Within r2SCAN+rVV10, Pb2IBr2Cl (Pmn2_1, No. 31) is found to have a unit-cell volume of 367.6 Å³, a number of formula units Z of 2 and a volume per atom of 30.63 Å³.